Computed values

crystal  space group  method  result
Y2Ni3RhP4  P-4m2  r²SCAN  magnetic polarization J 0.034 T; Fermi-level spin polarization -6 %
Rb₃Ba₂RhO₆  C2/m  r²SCAN  magnetic polarization J 0.10 T
Mn₃(P₂O₇)₂  P-1  r²SCAN+U  magnetic polarization J 0.55 T
La₂Rh₄Bi₃Sb  P-4m2  r²SCAN  magnetic polarization J 0.048 T; Fermi-level spin polarization 1 %
Zr₃Fe₂Pd₂As₄  Pm  r²SCAN  magnetic polarization J 0.25 T; Fermi-level spin polarization -48 %
HfTi₃Ni₂  Cmcm  r²SCAN  magnetic polarization J 0.068 T; Fermi-level spin polarization -2 %
Ba4YPu3O12  P-1  r²SCAN+U  magnetic polarization J 0.10 T
CrCo₅  Cm  r²SCAN  magnetic polarization J 0.98 T; Fermi-level spin polarization -39 %
LiTl₄Np₃Te₈  R-3m  r²SCAN+rVV10  magnetic polarization J 0.22 T; Fermi-level spin polarization 81 %
PdCr2S4  Fd-3m  r²SCAN  magnetic polarization J 0.43 T; Fermi-level spin polarization 37 %
CrRhIr₂  Amm2  r²SCAN  magnetic polarization J 0.12 T; Fermi-level spin polarization 27 %
Tl₃Cu₂CdF₉  P-3m1  r²SCAN  magnetic polarization J 0.11 T; Fermi-level spin polarization -100 %